compound, symmetry, system, method, result, expt.
ordered Hf0.5Ti0.5N, "P4/mmm, #123", "superlattice, 1/1 stacking", r2SCAN, (ρλ)_c 6.178 10⁻¹⁶ Ω m², -
SrPdSn3, I4mm, -, r2SCAN, hyperbolic bandwidth 0.00 eV; perceptual lightness L* 80; lowest principal plasma energy 3.87 eV, -
RaVHO2, Cmcm, -, r2SCAN+U+rVV10, ΔH_f -2.1 eV atom⁻¹, -
Na3NbO4, "C2/m, #12", -, r2SCAN+rVV10, mass per unit volume 3.32 g/cm^3; cohesion energy 5.12 eV atom⁻¹, "Na3NbO4 (monoclinic, C2/m): density 3.84 g/cm³"
H/Ge1Si1/H slab under 1% compressive strain with a sheet hole density of 1.5×10¹³ cm⁻², -, -, "VASP (PBE, rigid bands)", Stark shift of the band gap 64 meV, -
GdIrGe, "Pnma, #62", -, r2SCAN, bulk modulus 138 GPa, -
CrB-type NiB, -, "-2.4% biaxial strain in (100), no Poisson relaxation", PBEsol, λ 0.182; electronic MFP λ_e (T = 300 K) 14.97 nm, -
ZnSiN2, "R3m, #160", -4.5% equibiaxial strain in (0001), revPBE+D3(BJ), total energy per atom referenced to zero strain 57.10 meV/atom; ⟨σ_∥⟩ (tension positive) -20.99 GPa, -
Ba2LaNbO6, "C2/m, #12", -, r2SCAN, ΔH_f -3.3 eV atom⁻¹, -
SnTa2Se4, "R-3m, #166", -, r2SCAN+rVV10, atomic volume 23 Å3/atom, -
CdZnTe2, P3m1, -, PET-OMAD-S (machine-learned potential), bulk modulus 43 GPa, -
CrB-type NbB, Cmcm, +1% uniaxial strain along [010], PBE, lowest Γ-point phonon frequency excluding acoustic modes (imaginary reported as negative) 217.8 1/cm, -